DFT results

Crystal; Symmetry; Functional; Remark; Result
InZnNi3S2; R-3m; DFT (r2SCAN); -; unit-cell volume (hexagonal axes, Z = 3) 319.4 Å³
ordered HfTe1.5Se2.5; Pm; r²SCAN+SOC; -; cell volume (10 atoms) 278.1 Å³
Ni2OS; R-3m; DFT (PBE); -; "unit cell volume (hexagonal axes) 133.9 Å³; number of formula units Z 3; volume per atom 11.15 Å³"
TiCo; Pm-3m; DFT (LDA); "not the ground state; doubtful"; unit cell volume (Z = 1) 24.49 Å³
PtHf2S6; P-3m1; r²SCAN+D3(BJ); -; "volume of the conventional unit cell 189.1 Å³; number of formula units Z 1; volume per atom 21.02 Å³"
FeCoSe3; C2/m; r²SCAN+rVV10; -; conventional cell volume (Z = 4) 353.0 Å³
Al3InN4; P3m1; PET-OMat-S (machine-learned potential); -; "conventional cell volume 95.18 Å³; number of formula units Z 1"
Ca2Sn2AsP; P4mm; DFT (LDA); -; "cell volume 149.2 Å³; number of formula units Z 1"
MgZnHg6SeSTe6; R3m; DFT (PBEsol); -; "unit cell volume (hexagonal axes) 1511 Å³; number of formula units Z 3"
WRb2ClBr5; I4mm; mBEEF; -; unit cell volume (Z = 2) 596.8 Å³
NbZr5C5; C2/m; DFT (r2SCAN); -; volume of the unit cell (Z = 2) 304.3 Å³
Cd2HgZn3S6; P3m1; DFT (r2SCAN); -; cell volume (Z = 1) 269.3 Å³
Nb2Te3Se; P-6m2; r²SCAN+rVV10; -; "unit-cell volume 316.6 Å³; number of formula units Z 2"
CoNi2InSb; P3m1; PET-OMat-S (machine-learned potential); -; cell volume (Z = 1) 78.56 Å³
Sr24Nb15O64P; R3m; DFT (r2SCAN); -; "conventional cell volume (hexagonal axes) 4827 Å³; number of atoms in the cell 312; volume per atom 15.47 Å³"
Zn5S3Se2; Immm; MACE-MPA-0 (machine-learned potential); -; "volume of the conventional unit cell 352.7 Å³; number of formula units Z 2"